monoclinic In3GaSeS3 [Pm, #6] / r²SCAN+rVV10 / total spin moment 0.00 μB per formula unit
I-Cu2WSe4 / HSE06+D3 / magnetic moment 0.00 μB/formula unit
orthorhombic WRuCoAl [Pmmm, #47] / HSEsol (remark: another spin order may be lower) / total spin moment per formula unit 1.82 μB
hexagonal CsNi4Sc16Ge4Te16 [P-6m2, #187] / r²SCAN+rVV10 / magnetic moment per formula unit 0.00 μB
Heusler-type Mn3Si / DFT-PBEsol (remark: doubtful) / net magnetic moment per f.u. 1.06 μB
tetragonal Ba2HfSe2S2 [I4/mmm, #139] / rev-vdW-DF2 / total magnetic moment 0.00 μB/formula unit
triclinic W(NH3)O3 [P1, #1] / r²SCAN+rVV10 / total spin moment 0.00 μB per formula unit
Sr3Fe2SnO9 [P-3m1] / DFT (LDA) / magnetic moment 6.72 μB/formula unit